First-principles data

| Crystal | Symmetry | Case | Method | Remark | Result |
|---|---|---|---|---|---|
| Ta3C2 | Fddd | - | r2SCAN | - | minimal coincident interface area (MCIA) with AlN(0001) at 2% tolerance 167 Å²; epitaxial strain on AlN(0001) (best simple match) 13.1 % |
| CuSb | Cmcm | 121Sb Mössbauer parameters | r2SCAN | - | Sb Mössbauer isomer shift with respect to InSb -1.53 mm/s; electric quadrupole interaction parameter eQV_zz for antimony 10.85 mm/s; antimony electric field gradient (V_zz) -24.7 ×10²¹ V/m²; electric field gradient asymmetry η at the antimony nucleus 0.01 |
| RbAu | Pm-3m | (110) surface, RbAu-terminated, with RbAu beneath | r2SCAN | - | direction-averaged surface stress (tensile positive) 0.2 N/m |
| SrCuO2(O2) | P-1 | (011) surface, O-terminated, with SrO beneath, from the bulk band edges | r2SCAN | - | valence band maximum below the vacuum level 5.5 eV |
| Hg2Zn2Se3Te | Cm | under biaxial strain of +2.4% in the (001) plane | BEEF-vdW | - | softest optical mode frequency at q = 0 (negative if unstable) 22.35 cm⁻¹ |
| CsErP2O7 | P21/c | - | r2SCAN | 4f levels left out | calculated min. direct gap 5.94 eV |
| Co4PdPt5 | P4/mmm | - | r2SCAN | - | L* 86; colour parameter a* 0.00; CIELAB b* (+ yellow, − blue) 2; CIELAB chroma 2 |
| stannite-type Cu2HgGeS4 | - | lanthanum substitutional on mercury (LaHg), in the growth limit that most favours this defect | r²SCAN with HSE06 band edges | - | ΔH_f (E_F = E_VBM + E_g/2) 1.49 eV |
| Mg14ZrBi | Amm2 | - | r2SCAN | - | magnitude of the spin contribution to the zirconium magnetic moment in the presence of SOC 0.51 μB |
| MgGa2GeN4 | I-42m | - | r2SCAN | - | bulk elastic modulus 181 GPa |
| CsKS | P42/mmc | keeping the CsRbS lattice | GAM | - | softest optical mode frequency at q = 0 (negative if unstable) 43.75 cm⁻¹ |
| Cr2Rh6Ir | C2/m | - | r²SCAN+SOC | - | net spin magnetization 0.27 T |
| Ba3AgTa2O9 | C2/m | - | r²SCAN shifted to the HSE06 gap | - | calculated onset energy in excess of the band gap E_g 0.16 eV; optical absorption edge at 10 μm⁻¹ (direct transitions only) 2.12 eV; absorption coefficient at 589 nm from direct transitions 9.3 per μm; ideal solar cell efficiency for a 0.5 μm thick absorber with direct absorption only 18.8 % |
| LiLaTl2 | Fm-3m | - | r2SCAN | - | Re(ε) at 633 nm -8.5; ε_2 at 633 nm 15 |
| GeTe | R-3m | - | r²SCAN+rVV10 | - | absorption cross section per particle volume (C_abs/V) for a small sphere immersed in water, 400 to 700 nm 5.8 μm²/μm³; absorption cross section per particle volume (C_abs/V) for a small sphere immersed in water, 700 to 1350 nm 1.8 μm²/μm³ |
| CaAu2 | Imma | (011) surface, CaAu-terminated, with Au beneath | r2SCAN | - | out-of-plane displacement of outer calcium atoms (positive away from the slab centre) -0.15 Å; out-of-plane displacement of outer gold atoms (positive away from the slab centre) -0.15 Å |